Calculated properties

* CoSi on 6H-SiC(000-1): r2SCAN with HSE06 band edges (remark: this method failed its lab check) barrier height Φ_Bn 1.06 eV, barrier height Φ_Bp 1.85 eV; vs measured: CoSi on SiC (α): Schottky barrier for electrons = 1.05 eV (n-type, polycrystalline silicide contact)
* body-centered cubic K(110)/cubic K₂Pt(110) contact: r2SCAN+rVV10 with HSE06 band edges (remark: this method failed a lab check: a barrier's change between two metals on one substrate) barrier height Φ_Bn 0.365 eV, barrier height Φ_Bp 1.46 eV
* InSe monolayer/Pb(110) interface: r2SCAN+rVV10 with HSE06 band edges (remark: this method failed a lab check: a barrier's change between two contacts, against spectra) barrier height Φ_Bn 0.122 eV, barrier height Φ_Bp 2.29 eV
* Ca₂In/4H-SiC(0001) interface: r2SCAN with HSE06 band edges (remark: this method failed its lab check) barrier height Φ_Bn 1.08 eV, barrier height Φ_Bp 2.05 eV
* Ba on β-Ga2O3(001): r2SCAN with HSE06 band edges (remark: this method failed its lab check) barrier height Φ_Bn -0.38 eV, barrier height Φ_Bp 4.56 eV
* MgTiO₃(101̄4)/Sb(0001) interface: r2SCAN+rVV10 with HSE06 band edges barrier height Φ_Bn 1.37 eV
* MgLa/InAs(110) interface: r2SCAN with HSE06 band edges (remark: this method failed its lab check) barrier height Φ_Bn -0.50 eV, barrier height Φ_Bp 0.75 eV
* amorphous SiO2 on monolayer WS2: r2SCAN with hybrid band edges (remark: a learned potential made the glass; this method failed its lab check) conduction-edge offset (SiO₂ relative to WS₂) 3.15 eV, valence-edge offset (hole barrier) 4.59 eV
* TiCu₂Al/c-BN(001) interface: r2SCAN with HSE06 band edges (remark: this method failed its lab check) barrier height Φ_Bn 3.48 eV, barrier height Φ_Bp 2.30 eV
* Im-3m W(110) on 4H SiC(10-10): r2SCAN+rVV10 with HSE06 band edges (remark: this method failed a lab check: a barrier's change between two metals on one substrate) barrier height Φ_Bn 1.59 eV, barrier height Φ_Bp 1.55 eV
* cubic ErSb(100)/stannite-type Cu₂CdSnTe₄(001) contact: r2SCAN+rVV10 with HSE06 band edges (remark: this method failed a lab check: a barrier's change between two metals on one substrate; 4f levels left out) barrier height Φ_Bn 0.00 eV, barrier height Φ_Bp 0.51 eV
* Mn5Si3-type Ti₅Si₃(0001)/cubic CeO₂(111) contact: r2SCAN+rVV10 with HSE06 band edges (remark: this method failed a lab check: a barrier's change between two metals on one substrate) barrier height Φ_Bn 0.70 eV, barrier height Φ_Bp 2.77 eV
* Im-3m Cr(111) on R-3m YOF(0001): r2SCAN+rVV10 with HSE06 band edges (remark: this method failed a lab check: a barrier's change between two metals on one substrate) barrier height Φ_Bn 2.19 eV, barrier height Φ_Bp 4.47 eV
* VSi2 on InGaP2(001): r2SCAN with HSE06 band edges (remark: this method failed a lab check: a barrier's change between two contacts on one III–V crystal; this method failed a lab check: a barrier's change between two nitrides or other such compounds on Si or Ge) barrier height Φ_Bn 0.64 eV, barrier height Φ_Bp 1.09 eV
* a-Al₀.₅Sn₀.₅O₁.₅N₀.₁₇/GaN interface: r2SCAN with hybrid band edges (remark: a learned potential made the glass; this method failed a lab check: barrier for electrons) conduction-edge offset (Al₀.₅Sn₀.₅O₁.₅N₀.₁₇ relative to GaN) 0.0510 eV
* I4/mmm Gd2BiO2(101) on Pbca HfO2(010): r2SCAN+rVV10 with HSE06 band edges (remark: this method failed a lab check: a barrier's change between two metals on one substrate; 4f levels left out) barrier height Φ_Bn 0.85 eV, barrier height Φ_Bp 5.16 eV
* orthorhombic CuTe(001)/orthorhombic LaLuO₃(111) contact: r2SCAN+rVV10 with HSE06 band edges (remark: this method failed a lab check: a barrier's change between two metals on one substrate) barrier height Φ_Bn 5.34 eV, barrier height Φ_Bp 1.21 eV
* D03 Fe₃Si(111)/monoclinic Y₂SiO₅(101̄) contact: r2SCAN+rVV10 with HSE06 band edges (remark: this method failed a lab check: a barrier's change between two metals on one substrate) barrier height Φ_Bn 2.30 eV, barrier height Φ_Bp 4.26 eV
* face-centered cubic Au(100)/hexagonal LaSeF(101̄4) contact, lattice match 3: r2SCAN+rVV10 with HSE06 band edges (remark: this method failed a lab check: a barrier's change between two metals on one substrate) barrier height Φ_Bn 0.783 eV, barrier height Φ_Bp 1.67 eV
* TiS₃ monolayer/Mg(0001) interface: r2SCAN+rVV10 with HSE06 band edges (remark: the sheet didn't stay whole; this method failed a lab check: a barrier's change between two contacts, against spectra) barrier height Φ_Bn -0.07 eV, barrier height Φ_Bp 1.185 eV
* face-centered cubic Pt(111)/cubic MgAl₂O₄(111) contact, lattice match 3: r2SCAN+rVV10 with HSE06 band edges (remark: this method failed a lab check: a barrier's change between two metals on one substrate) barrier height Φ_Bn 3.83 eV, barrier height Φ_Bp 3.44 eV
* hexagonal Re(0001)/orthorhombic inverse perovskite Sr₃SiO(100) contact: r2SCAN+rVV10 with HSE06 band edges (remark: this method failed a lab check: a barrier's change between two metals on one substrate) barrier height Φ_Bn 0.643 eV, barrier height Φ_Bp 0.0402 eV
* IrTe₂/6H-SiC(0001̄) interface: r2SCAN with HSE06 band edges (remark: this method failed its lab check) barrier height Φ_Bn 1.78 eV, barrier height Φ_Bp 1.13 eV
* cubic FeCo(110)/cubic MgAl₂O₄(110) contact: r2SCAN+rVV10 with HSE06 band edges (remark: this method failed a lab check: a barrier's change between two metals on one substrate) barrier height Φ_Bn 3.25 eV, barrier height Φ_Bp 4.02 eV